First-principles data

Calculations on K2HBO2 (space group Cmc2_1) with DFT-r2SCAN yield an average volume of potassium atoms by Bader partitioning of 20.2 Å3, an average volume of hydrogen atoms by Bader partitioning of 9.1 Å3, an average volume of boron atoms by Bader partitioning of 2.4 Å3 and an average volume of oxygen atoms by Bader partitioning of 19.7 Å3.

Calculations on Hf2Mn4Ga3C3 (space group C2/c) with DFT-r2SCAN yield an average volume of hafnium atoms by Bader partitioning of 13.2 Å3, an average volume of manganese atoms by Bader partitioning of 10.2 Å3, an average volume of gallium atoms by Bader partitioning of 17.0 Å3 and an average volume of carbon atoms by Bader partitioning of 10.7 Å3.

Calculations on Cu2PdTe4 (space group Imma) with DFT-r2SCAN yield an average volume of copper atoms by Bader partitioning of 15.0 Å3, an average volume of palladium atoms by Bader partitioning of 17.9 Å3 and an average volume of tellurium atoms by Bader partitioning of 30.7 Å3.

With DFT-r2SCAN, we obtain for KEu(SO4)2·H2O (space group P2_1/c) an average volume of potassium atoms by Bader partitioning of 20.5 Å3, an average volume of europium atoms by Bader partitioning of 14.8 Å3, an average volume of hydrogen atoms by Bader partitioning of 2.0 Å3, an average volume of sulfur atoms by Bader partitioning of 3.4 Å3 and an average volume of oxygen atoms by Bader partitioning of 15.9 Å3.

Calculations on Ag2IrF8 (space group C2/m) with r2SCAN+rVV10 yield an average volume of silver atoms by Bader partitioning of 16.9 Å3, an average volume of iridium atoms by Bader partitioning of 10.9 Å3 and an average volume of fluorine atoms by Bader partitioning of 13.7 Å3.

Calculations on Cu3Au-type TaIr3 with DFT-r2SCAN yield an average volume of tantalum atoms by Bader partitioning of 11.1 Å3 and an average volume of iridium atoms by Bader partitioning of 16.0 Å3.

Calculations on Ca2Ni3Al9 (space group Cmcm) with DFT-r2SCAN yield an average volume of calcium atoms by Bader partitioning of 12.7 Å3, an average volume of nickel atoms by Bader partitioning of 26.6 Å3 and an average volume of aluminum atoms by Bader partitioning of 12.9 Å3.

Calculations on YScGeO5 (space group C2/c) with DFT-r2SCAN yield an average volume of yttrium atoms by Bader partitioning of 13.3 Å3, an average volume of scandium atoms by Bader partitioning of 8.2 Å3, an average volume of germanium atoms by Bader partitioning of 7.8 Å3 and an average volume of oxygen atoms by Bader partitioning of 14.4 Å3.